Simulation summary

Within r2SCAN, YHfN2 in R-3m is found to have an average volume per atom of 12.8 Å³/atom.

orthorhombic Pb2As3O6Cl in Pnma, #62 was studied in r²SCAN+rVV10, where its electron band mass equals 1.20 m_0.

Within r2SCAN, Al2CrS4 in I-4 is found to have a Cr-site V_zz of -4.62 ×10²¹ V/m², an EFG asymmetry parameter η at the Cr site of 0.00, a magnitude of the Cr quadrupole coupling constant of 16.7 MHz, a highest-frequency Cr NQR line of 8.37 MHz, a S-site V_zz of -6.51 ×10²¹ V/m² and an EFG asymmetry parameter η at the S site of 0.42.

orthorhombic Hg4PdSr in Cmcm, #63 was studied in r2SCAN, where its average volume per atom equals 24.6 Å³/atom.

rhombohedral V2CAl in R-3m, #166 was studied in r2SCAN, where its average volume per atom equals 12.1 Å³/atom.

Within r2SCAN, orthorhombic Ru3NbZr2 in Cmmm, #65 is found to have a NN Nb–Ru separation of 2.74 Å and a NN Zr–Ru separation of 2.77 Å.

Within Boltzmann equation in r²SCAN+rVV10, tetragonal BeZn2MgS4 in I-42m, #121 (temperature: 300) is found to have a direction-averaged lattice thermal conductivity κ_L at 300 K from dispersion-corrected r2SCAN of 17.7 W/mK, a lowest directional κ_L at 300 K (r2SCAN, phonon BTE) of 15.83 W/mK, a κ_L anisotropy (max/min) at 300 K from the r²SCAN phonon BTE of 1.17, an average relative linewidth ⟨Γ/ω⟩ at 300 K from the r2SCAN phonon Boltzmann equation of 0.75 % and a fraction of the phonon thermal conductivity carried by interband tunneling at 300 K (r2SCAN BTE) of 0.63 %.

Within r²SCAN with HSE06 band edges, Tb on Zr's site in Zr2ON2 in P1 (site 1a at 0.79 0.32 0.04) (remark: further charges may be stable) is found to have a number of unpaired non-4f electrons (q = 0) of 1 and a number of unpaired non-4f electrons (q = -1) of 0.00.